r2SCAN+U predicts that TlPbNpCl6 in P-31c has a unit-cell volume of 631.8 Å³, a number of formula units Z of 2 and a volume per atom of 35.10 Å³.

DFT (PBEsol) gives Sn<sub>2</sub>GeSi in I-42d, no. 122 a cell volume of 444.0 Å³ and a number of formula units Z of 4.

r2SCAN meta-GGA gives Al<sub>2</sub>FeMnCr<sub>2</sub> in P4mm, no. 99 a unit-cell volume of 82.32 Å³, a number of atoms in the cell of 6 and a volume per atom of 13.72 Å³.

DFT (PBE) gives Zr<sub>3</sub>Si<sub>3</sub>N<sub>8</sub> in Imm2, no. 44 a unit cell volume (28 atoms) of 333.8 Å³ and a volume per atom of 11.92 Å³.

HSE06 hybrid DFT predicts that Ag<sub>3</sub>Zr<sub>2</sub> in P4/nmm, no. 129 has a volume of the conventional unit cell of 194.1 Å³ and a number of formula units Z of 2.

r2SCAN meta-GGA predicts that AuNpP<sub>2</sub>O<sub>8</sub> in P-1, no. 2 has a unit-cell volume (Z = 1) of 208.7 Å³.

r2SCAN+rVV10 gives Zn in I4/mmm, no. 139 a volume of the unit cell (2 atoms) of 28.86 Å³.

r2SCAN meta-GGA predicts that ZnPt<sub>9</sub>Mn<sub>2</sub> in P4/mmm, no. 123 has a cell volume V of 178.6 Å³ and a number of formula units Z of 1.

DFT (PBEsol) predicts that HfAl<sub>2</sub>O<sub>5</sub> in C2/c, no. 15 has a conventional cell volume of 325.4 Å³ and a number of atoms in the cell of 32.

PET-OMAD-S (machine-learned potential) gives Hg<sub>2</sub>Zn<sub>2</sub>Se<sub>3</sub>Te in Pm, no. 6 a conventional cell volume of 214.7 Å³ and a number of atoms in the cell of 8.

SevenNet-0 (machine-learned potential) gives MgIn in P4/mmm, no. 123 a unit cell volume of 47.36 Å³ and a number of formula units Z of 1.

r2SCAN+D3(BJ) gives HfZrTiS6 in Cm a cell volume (18 atoms) of 386.0 Å³.

BLYP gives PbBa<sub>2</sub>GeF<sub>12</sub> in C2/m, no. 12 a unit-cell volume (Z = 2) of 523.9 Å³.

r2SCAN+U gives LiMn4O8 in P2/m a unit cell volume (13 atoms) of 126.9 Å³.

DFT (PBEsol) predicts that Bi2O2Te in Fmmm has a volume of the unit cell of 397.7 Å³ and a number of formula units Z of 4.

HSE06 hybrid DFT gives Cu2CdGeSeTe3 in Cm a cell volume of 438.5 Å³ and a number of formula units Z of 2.